Simulation summary

Compound; Space group; Method; Result
BaOSnSr₂; P4/mmm, #123; SevenNet-0 (machine-learned potential); volume of the conventional unit cell (5 atoms) 149.0 Å³
BaCuGaH₆; F4̄3m, #216; DFT-PBEsol; "volume of the conventional unit cell 408.4 Å³; number of atoms in the cell 36"
LiPbSb; F-43m; PET-MAD-S 1.6 (machine-learned potential); "volume of the conventional unit cell (12 atoms) 380.5 Å³; volume per atom 31.71 Å³"
BrPSi; Ima2, #46; PBE+D3(BJ); volume of the conventional unit cell (Z = 4) 314.5 Å³
Ni3(PO4)2; P21/c; r²SCAN+U; volume of the conventional unit cell (26 atoms) 309.1 Å³
TiBH; Cmcm; DFT-r2SCAN; "volume of the conventional unit cell 94.56 Å³; number of formula units Z 4"
ordered ZrWAl₀.₇₅Ga₀.₂₅; Amm2, #38; DFT-HSE06; "volume of the conventional unit cell 432.9 Å³; number of atoms in the cell 24; volume per atom 18.04 Å³"
WRu; P4/mmm; r²SCAN+rVV10; "volume of the conventional unit cell 29.42 Å³; number of atoms in the cell 2"
barium magnesium rhenium oxide (Ba₂MgReO₆); Fm3̄m, #225; DFT-PBE; volume of the conventional unit cell (40 atoms) 540.4 Å³
MoS₄Sn; Cm, #8; PBE+D3(BJ); "volume of the conventional unit cell 235.5 Å³; number of atoms in the cell 12"
Au2HgSiSSe3; Cm; DFT-PBEsol; volume of the conventional unit cell (16 atoms) 376.6 Å³
beta-germanium telluride; -; PW91; "volume of the conventional unit cell 218.2 Å³; number of formula units Z 4"
CoGaMn; I4̄m2, #119; DFT-r2SCAN; "volume of the conventional unit cell 86.70 Å³; number of formula units Z 2"
PbScO2F; P4mm; DFT-r2SCAN; volume of the conventional unit cell (5 atoms) 72.95 Å³
Ce₄O₁₀Pu; I4/mmm, #139; DFT-r2SCAN; "volume of the conventional unit cell 399.9 Å³; number of formula units Z 2"
ZrAuSn2; P4/mmm; DFT-PBEsol; "volume of the conventional unit cell 82.70 Å³; number of formula units Z 1"